Al2GeI2, free-standing 2D crystal, 2L, θ = 180°, I atop Al by PBE+D3(BJ) => density of electronic states g(E) within roughly 0.2 eV on either side of the Fermi level 0.213 states/eV per atom, interlayer binding energy of the bilayer 0.273 J m-2
Fe2ZnRb2S4 (P42/nnm, tetragonal) by r2SCAN => enthalpy of formation -0.94 eV atom⁻¹
InYb2 (Pnma, orthorhombic) by r2SCAN => shear modulus 20.8 GPa, E-modulus 52 GPa
BiNbLi2O6 (R32, rhombohedral), superlattice period 2 + 2 by PW91 (remark: doubtful: it includes the strain energy of another functional's geometry) => enthalpy of formation -1.90 eV atom⁻¹